DFT results

TaMn2 Laves phase | B3LYP | cell volume 191.5 Å³ | number of formula units Z 4
ZrPt2Si2 (I4/mmm) | SevenNet-l3i5 (machine-learned potential) | cell volume 163.2 Å³ | number of atoms in the cell 10
NbWSi4 (P21/m) | GGA-PBEsol | cell volume 166.6 Å³ | number of formula units Z 2 | volume per atom 13.89 Å³
Ca2MgRe3 (P6_3/mmc) | r²SCAN | cell volume 232.9 Å³ | number of atoms in the cell 12
Rb2Cu2ThTe4 (C2/m) | r²SCAN+rVV10 | cell volume (Z = 2) 574.7 Å³ | volume per atom 31.93 Å³
Sr5Sn2As6 (Pbam) | r²SCAN+rVV10 | cell volume (26 atoms) 747.8 Å³ | volume per atom 28.76 Å³
Cd2MgSeTe2 (P3m1) | GGA-PBE | cell volume (Z = 1) 198.4 Å³
TaCuSi (I4/mmm) | r²SCAN | cell volume (12 atoms) 165.6 Å³
Ta2Co (I4/mcm) | r²SCAN | cell volume (12 atoms) 183.6 Å³
ZrRuAl (P-62m) | PET-OMat-S (machine-learned potential) | cell volume (9 atoms) 154.7 Å³ | volume per atom 17.19 Å³
ScAgIn (Amm2) | HSE | cell volume 126.7 Å³ | number of formula units Z 2
Mg4RuAu3 (P4/mmm) | r²SCAN | cell volume 133.8 Å³ | number of atoms in the cell 8
Pt2Si (Fm-3m) | GGA-PBE | cell volume (Z = 4) 189.1 Å³
KSiBO4 (I-4) | r²SCAN | cell volume (14 atoms) 171.9 Å³ | volume per atom 12.28 Å³
Ti2MoSn (Ama2) | GGA-PBEsol | cell volume 268.3 Å³ | number of atoms in the cell 16
delafossite PdCoO2 | GGA-PBE | cell volume (hexagonal axes, Z = 3) 127.7 Å³
1T-ZrS2 (P-3m1) | r²SCAN+D3(BJ) | cell volume 68.10 Å³ | number of formula units Z 1
MgCd2S3 (P6_3mc) | LDA | cell volume 285.4 Å³ | number of formula units Z 2 | volume per atom 23.78 Å³
Ag2MoO5 (P-1) | r²SCAN+U | cell volume (Z = 2) 227.0 Å³
Ti3Ir2PdGaAl2 (Amm2) | SevenNet-l3i5 (machine-learned potential) | cell volume 275.9 Å³ | number of atoms in the cell 18
MgPb3S2Se2 (Pmm2) | vdW-DF2 | cell volume (8 atoms) 233.3 Å³
MnFeGa2Rh4O12 (P-6m2) | HSE | cell volume 209.2 Å³ | number of atoms in the cell 20 | volume per atom 10.46 Å³
NaTlHg2Sb2 (P-3m1) | r²SCAN | cell volume 178.9 Å³ | number of formula units Z 1
RhAgCu4 (Cm) | GGA-PBEsol | cell volume 152.4 Å³ | number of atoms in the cell 12 | volume per atom 12.70 Å³
BaTaO2N (P31) | r²SCAN | cell volume 209.2 Å³ | number of atoms in the cell 15 | volume per atom 13.95 Å³
CuInSnSiN4 (P2_1/c) | r²SCAN+rVV10 | cell volume (Z = 4) 396.2 Å³
BaRuIrGe2 (I-4m2) | PET-OMat-S (machine-learned potential) | cell volume (10 atoms) 216.7 Å³
C38H22 (P2_1/c) | r²SCAN+D3(BJ) (remark: doubtful: the cell isn't fully relaxed) | cell volume (Z = 2) 1223 Å³
K2PtP2 (Cmcm) | GGA-PBE | cell volume 545.6 Å³ | number of formula units Z 4
FeTa2S6 (P-31m) | r²SCAN | cell volume 174.0 Å³ | number of atoms in the cell 9 | volume per atom 19.33 Å³
Mg3Mn2HgSe6 (P3m1) | HSE (remark: not the ground state) | cell volume 322.3 Å³ | number of formula units Z 1
Ga7NAs6 (R3) | PET-OMat-S (machine-learned potential) | cell volume (hexagonal axes, 42 atoms) 904.6 Å³